DFT results

Q: What does r2SCAN+rVV10 with HSE06 band edges give for tetragonal ZnIn2Se4(100) deposited on cubic Si(110), lattice match 2?
A: The valence band offset ΔEv (positive if lower in the substrate) is -0.690 eV and the conduction band offset ΔEc (positive if lower in the substrate) is 0.0107 eV.

Task: estimate the r2SCAN+rVV10 with HSE06 band edges result for cubic AlSb(110) deposited on tetragonal InGaSb2(100) [zincblende (110)], lattice match 3 (remark: this method missed its lab check).
Answer: valence band offset ΔEv (positive if lower in the substrate) -0.59 eV and conduction band offset ΔEc (positive if lower in the substrate) 0.85 eV